First-principles data

Mg6AuGa2 [Immm] by r²SCAN → energy above the convex hull 69 meV/atom, crystal binding energy relative to isolated atoms 2.37 eV atom⁻¹, total DOS at the Fermi energy 0.41 per eV per atom, band-structure Sommerfeld coefficient γ_band 8.73 mJ/(mol K²), volumetric mass density 4.01 g/cm^3, energy of formation including the spin-orbit interaction -0.222 eV atom⁻¹
(001) Pd4Te surface [P-42_1c, tetragonal], 14.4 Å slab by PBEsol+DMFT → Sommerfeld coefficient γ 6.515 mJ/(mol K²)
Pb3Ru5 [Cmmm, orthorhombic] by PBEsol+DMFT → Sommerfeld coefficient γ 64.032 mJ/(mol K²)
Sn4GaCu3Sr2 [P-4m2, tetragonal] by r²SCAN → energy above the convex hull 34 meV/atom, crystal binding energy relative to isolated atoms 3.49 eV atom⁻¹, total DOS at the Fermi energy 0.37 per eV per atom, band-structure Sommerfeld coefficient γ_band 8.8 mJ/(mol K²), volumetric mass density 6.65 g/cm^3, energy of formation including the spin-orbit interaction -0.370 eV atom⁻¹
Al4Cu3PdLa2 [P-4m2, tetragonal] by r²SCAN → energy above the convex hull 46 meV/atom, crystal binding energy relative to isolated atoms 4.32 eV atom⁻¹, total DOS at the Fermi energy 0.70 per eV per atom, band-structure Sommerfeld coefficient γ_band 16.5 mJ/(mol K²), volumetric mass density 5.99 g/cm^3
Ta3Ti [Fm-3m, cubic] by r²SCAN → energy above the convex hull 62 meV/atom, crystal binding energy relative to isolated atoms 7.08 eV atom⁻¹, total DOS at the Fermi energy 1.37 per eV per atom, band-structure Sommerfeld coefficient γ_band 12.92 mJ/(mol K²), volumetric mass density 13.73 g/cm^3, energy of formation including the spin-orbit interaction 0.049 eV atom⁻¹
CuCo5 [Cmmm] by PBEsol+DMFT → Sommerfeld coefficient γ 171.78 mJ/(mol K²)
IrCaRb2O6 [Fm-3m, cubic] by r²SCAN → energy above the convex hull 16 meV/atom, crystal binding energy relative to isolated atoms 4.33 eV atom⁻¹, total DOS at the Fermi energy 0.46 per eV per atom, band-structure Sommerfeld coefficient γ_band 10.7 mJ/(mol K²), volumetric mass density 5.60 g/cm^3, energy of formation including the spin-orbit interaction -1.563 eV atom⁻¹
In2Pd4Hf3 [P-3m1, trigonal] by r²SCAN → energy above the convex hull 82 meV/atom, crystal binding energy relative to isolated atoms 5.10 eV atom⁻¹, total DOS at the Fermi energy 0.41 per eV per atom, band-structure Sommerfeld coefficient γ_band 8.73 mJ/(mol K²), volumetric mass density 12.19 g/cm^3, energy of formation including the spin-orbit interaction -0.623 eV atom⁻¹
GaLaOSe2 [Pca2_1, orthorhombic] by r²SCAN → heat capacity at 50 K and constant volume 38.0 J/(mol K), heat capacity at 100 K and constant volume 74.5 J/(mol K), heat capacity at 200 K and constant volume 104.5 J/(mol K), heat capacity at 298 K and constant volume 114.5 J/(mol K), heat capacity at 600 K and constant volume 122.0 J/(mol K), heat capacity at 1000 K and constant volume 123.5 J/(mol K)
PdNiPt2S8 [P-1, triclinic] by PBEsol+DMFT → Sommerfeld coefficient γ 11.15 mJ/(mol K²)
Hf2S [P-3m1, trigonal] by GGA-PBEsol → entropy at 298.15 K 99.33 J/(mol K)
ZnZr7 [Fm-3m, cubic] by r²SCAN → energy above the convex hull 136 meV/atom, crystal binding energy relative to isolated atoms 5.11 eV atom⁻¹, total DOS at the Fermi energy 1.59 per eV per atom, band-structure Sommerfeld coefficient γ_band 30.00 mJ/(mol K²), volumetric mass density 6.59 g/cm^3
InP2S6 [R3, rhombohedral] by r²SCAN+rVV10 → S_vib(50 K) 30.6 J/(mol K), S_vib(100 K) 88.2 J/(mol K), S_vib(200 K) 186.3 J/(mol K), S_vib(298 K) 259.2 J/(mol K), S_vib(600 K) 403.2 J/(mol K), S_vib(1000 K) 514.8 J/(mol K)
Al2InSc8 [Immm, orthorhombic] by r²SCAN → energy above the convex hull 80 meV/atom, crystal binding energy relative to isolated atoms 4.07 eV atom⁻¹, total DOS at the Fermi energy 0.71 per eV per atom, band-structure Sommerfeld coefficient γ_band 18.4 mJ/(mol K²), volumetric mass density 3.51 g/cm^3
Ca2Au3GaAl4 [P-4m2] by r²SCAN → energy above the convex hull 25 meV/atom, crystal binding energy relative to isolated atoms 3.80 eV atom⁻¹, total DOS at the Fermi energy 0.41 per eV per atom, band-structure Sommerfeld coefficient γ_band 9.6 mJ/(mol K²), volumetric mass density 7.05 g/cm^3, energy of formation including the spin-orbit interaction -0.659 eV atom⁻¹
MoCrF6 [R-3, rhombohedral] by r²SCAN+U → S_vib(50 K) 10.4 J/(mol K), S_vib(100 K) 41.6 J/(mol K), S_vib(200 K) 112.8 J/(mol K), S_vib(298 K) 172.0 J/(mol K), S_vib(600 K) 296.0 J/(mol K), S_vib(1000 K) 393.6 J/(mol K)
Hf8C2O [C2/m, monoclinic] by r²SCAN → energy above the convex hull 84 meV/atom, crystal binding energy relative to isolated atoms 7.15 eV atom⁻¹, total DOS at the Fermi energy 0.37 per eV per atom, band-structure Sommerfeld coefficient γ_band 9.7 mJ/(mol K²), volumetric mass density 12.81 g/cm^3, energy of formation including the spin-orbit interaction -0.882 eV atom⁻¹
RhTb2Si3 [P6_3/mmc, hexagonal] by r²SCAN → energy above the convex hull 0.0 meV/atom, total DOS at the Fermi energy 0.25 per eV per atom, band-structure Sommerfeld coefficient γ_band 3.60 mJ/(mol K²), volumetric mass density 7.32 g/cm^3
VNi3Si2 [P-6m2] by PBEsol+DMFT → Sommerfeld coefficient γ 15.792 mJ/(mol K²)
Cu8Ge2Si [Immm, orthorhombic] by r²SCAN → energy above the convex hull 63 meV/atom, crystal binding energy relative to isolated atoms 3.94 eV atom⁻¹, total DOS at the Fermi energy 0.21 per eV per atom, band-structure Sommerfeld coefficient γ_band 5.4 mJ/(mol K²), volumetric mass density 8.12 g/cm^3
PtRu2Ti [P4/mmm, tetragonal] by PBEsol+DMFT → Sommerfeld coefficient γ 11.988 mJ/(mol K²)
RuCoBaO6 [P312, trigonal] by r²SCAN+U → S_vib(50 K) 18.9 J/(mol K), S_vib(100 K) 53.1 J/(mol K), S_vib(200 K) 119.7 J/(mol K), S_vib(298 K) 179.1 J/(mol K), S_vib(600 K) 312.3 J/(mol K), S_vib(1000 K) 421.2 J/(mol K)
Sc3GaAl2N6 [P-3m1] by r²SCAN → orientation-averaged linear thermal expansion coefficient α_L(300 K) 8.344 ×10⁻⁶ K⁻¹, mode-averaged Grüneisen parameter at T = 300 K 1.936, C_p at 300 K 222.7 J/(mol K), entropy at 298.15 K 189.2 J/(mol K)
VMo4Si3 [I4/mcm] by r²SCAN → energy above the convex hull 0.0 meV/atom, crystal binding energy relative to isolated atoms 5.63 eV atom⁻¹, total DOS at the Fermi energy 0.54 per eV per atom, band-structure Sommerfeld coefficient γ_band 10.08 mJ/(mol K²), volumetric mass density 7.76 g/cm^3
VSc2Te4 [Cm, monoclinic] by r²SCAN+rVV10 → S_vib(50 K) 35.0 J/(mol K), S_vib(100 K) 100.8 J/(mol K), S_vib(200 K) 200.2 J/(mol K), S_vib(298 K) 265.3 J/(mol K), S_vib(600 K) 384.3 J/(mol K), S_vib(1000 K) 473.2 J/(mol K)
La4Ni2Cu [Cc] by r²SCAN → energy above the convex hull 37 meV/atom, crystal binding energy relative to isolated atoms 4.31 eV atom⁻¹, total DOS at the Fermi energy 0.81 per eV per atom, band-structure Sommerfeld coefficient γ_band 13.37 mJ/(mol K²), volumetric mass density 6.82 g/cm^3
Mo5Ge3 [I4/mcm, tetragonal] by r²SCAN → heat capacity at 50 K and constant volume 41.6 J/(mol K), heat capacity at 100 K and constant volume 116.0 J/(mol K), heat capacity at 200 K and constant volume 171.2 J/(mol K), heat capacity at 298 K and constant volume 185.6 J/(mol K), heat capacity at 600 K and constant volume 196.0 J/(mol K), heat capacity at 1000 K and constant volume 198.4 J/(mol K)
Al6Ag6Y [Immm, orthorhombic] by r²SCAN → energy above the convex hull 8 meV/atom, crystal binding energy relative to isolated atoms 3.49 eV atom⁻¹, total DOS at the Fermi energy 0.27 per eV per atom, band-structure Sommerfeld coefficient γ_band 8.3 mJ/(mol K²), volumetric mass density 6.62 g/cm^3
BiTiF7 [P21] by a learned potential, harmonic, at constant volume, on a structure that the potential relaxed and DFT didn't → harmonic phonon heat capacity at 298 K calculated with a machine-learned potential 189.0 J/(mol K)
Zn9Pt2Ba3 [Immm, orthorhombic] by r²SCAN → energy above the convex hull 98 meV/atom, crystal binding energy relative to isolated atoms 2.55 eV atom⁻¹, total DOS at the Fermi energy 0.51 per eV per atom, band-structure Sommerfeld coefficient γ_band 16.8 mJ/(mol K²), volumetric mass density 7.36 g/cm^3, energy of formation including the spin-orbit interaction -0.349 eV atom⁻¹
CuCoCaSi2 [I-4m2, tetragonal] by PBEsol+DMFT → Sommerfeld coefficient γ 10.965 mJ/(mol K²)